DFT results

formula  symmetry  method  result
Sr₂AgSb  No. 225  GGA-PBEsol  volume of the conventional unit cell (16 atoms) 477.7 Å³
monoclinic CoSb2  P21/c  GGA-PBEsol  volume of the conventional unit cell 234.6 Å³; number of atoms in the cell 12
Cs₂LiBiCl₆  No. 225  PET-OMat-S (machine-learned potential)  volume of the conventional unit cell (Z = 4) 1243 Å³
cubic perovskite calcium zirconate  -  PET-OMat (a learned potential that was trained on PBE), at its own relaxed structure and not DFT's  volume of the conventional unit cell 70.75 Å³; number of formula units Z 1